Calculated properties

formula & space group & method & strain at the best match to Si(111) that keeps its symmetry [%] & smallest cell that fits Si(111) within 2% [Å²] & strain at the best simple match to Si(111) that keeps its symmetry [%] & strain at the best simple match to Si(111) [%] \\
\hline
Mn5Ge3 & P6_3/mcm & r²SCAN & 7.1 & 231 & 7.1 & 7.1 \\